Simulation summary

Formula, Space group, Case, Functional, Linear expansion coefficient α at 300 K from MD with a DFT-corrected force field [ppm/°C]
HfZrN2, R-3m, temperature: 1600, "PET-MAD corrected by r2SCAN, by classical dynamics at 300 K", 8.3